Simulation summary

Compound  Space group  Method  Result
BaCaLaNbO6  I-4  BEEF-vdW  unit cell volume 311.7 Å³; number of atoms in the cell 20; volume per atom 15.58 Å³
AlB2-type ScB2  P6/mmm  r2SCAN+D3  unit cell volume (Z = 1) 29.76 Å³
YMoB4  Pbam  r²SCAN  unit cell volume (Z = 4) 253.9 Å³; volume per atom 10.58 Å³
Hf2V3Al  P63/mmc  PBE  unit cell volume 201.0 Å³; number of atoms in the cell 12; volume per atom 16.75 Å³
Ti2RuCoSb2  R3m  SevenNet-0 (machine-learned potential)  unit cell volume (hexagonal axes) 331.6 Å³; number of atoms in the cell 18; volume per atom 18.42 Å³
La3CuSi2  Pnma  r²SCAN  unit cell volume (Z = 4) 632.4 Å³
In4P3As  R3m  PBEsol  unit cell volume (hexagonal axes) 625.5 Å³; number of atoms in the cell 24; volume per atom 26.06 Å³
Li2MoZn7  Cmmm  r²SCAN  unit cell volume 278.8 Å³; number of formula units Z 2
CsPbInCl6  P312  PBEsol  unit cell volume (Z = 1) 322.1 Å³
Ge5S4Te  I-4m2  PBEsol  unit cell volume 424.7 Å³; number of atoms in the cell 20
Sr3GeN3  R-3  MACE-MPA-0 (machine-learned potential)  unit cell volume (hexagonal axes) 800.2 Å³; number of atoms in the cell 42; volume per atom 19.05 Å³
Ta3Ni  Pm-3n  LDA  unit cell volume 125.4 Å³; number of atoms in the cell 8